First-principles data

orthorhombic LuFeO3 (Pnma)
functional: DFT-HSE06
cell volume: 220.7 Å³
number of formula units Z: 4

monoclinic Ag2CuV2F14 (silver copper vanadium fluoride) (P21, No. 4)
functional: r2SCAN+U+rVV10
cell volume: 478.8 Å³
number of formula units Z: 2
volume per atom: 12.60 Å³

C15 TaV2 (Fd-3m)
functional: PET-OMAD-S (machine-learned potential)
cell volume (Z = 8): 350.1 Å³

rhombohedral PbHgTe2 (lead mercury telluride) (R-3m, No. 166)
functional: DFT-PBEsol
cell volume (hexagonal axes, 12 atoms): 359.6 Å³

hexagonal CaBaNH (P63mc, No. 186)
functional: DFT-r2SCAN
cell volume: 154.7 Å³
number of atoms in the cell: 8
volume per atom: 19.34 Å³

tetragonal Ti2InSn intermetallic (P4/mmm, No. 123)
functional: DFT-r2SCAN
cell volume: 77.28 Å³
number of formula units Z: 1
volume per atom: 19.32 Å³

triclinic Au3Ge2 (gold germanide) (P-1, No. 2)
functional: DFT-r2SCAN
cell volume: 189.4 Å³
number of formula units Z: 2
volume per atom: 18.94 Å³

triclinic CdZnAg4Si2S4Se4 (P1, No. 1)
functional: DFT-HSE06
cell volume (16 atoms): 373.2 Å³

hexagonal La5MgIn3 intermetallic (P63/mcm, No. 193)
functional: DFT-r2SCAN
cell volume: 579.1 Å³
number of formula units Z: 2

cubic Au (gold) (Fm-3m, No. 225)
functional: WC
cell volume: 69.63 Å³
number of atoms in the cell: 4
volume per atom: 17.41 Å³

tetragonal CuBS2 (I-42d, No. 122)
functional: DFT-r2SCAN
cell volume: 224.9 Å³
number of atoms in the cell: 16

rhombohedral Mo2Si3C5 (R3m, No. 160)
functional: SOGGA
cell volume (hexagonal axes): 333.4 Å³
number of atoms in the cell: 30

hexagonal LaNi2Al3 intermetallic (P6/mmm, No. 191)
functional: DFT-PBEsol
cell volume (6 atoms): 99.15 Å³

trigonal TiWSSe3 (P3m1, No. 156)
functional: GFN1-xTB (tight binding)
cell volume: 109.6 Å³
number of formula units Z: 1

monoclinic GeIBr2 (C2/m, No. 12)
functional: rev-vdW-DF2
cell volume (16 atoms): 604.5 Å³

cubic CrSi2 (chromium disilicide) (Fm-3m, No. 225)
functional: WC
cell volume: 176.6 Å³
number of formula units Z: 4
volume per atom: 14.72 Å³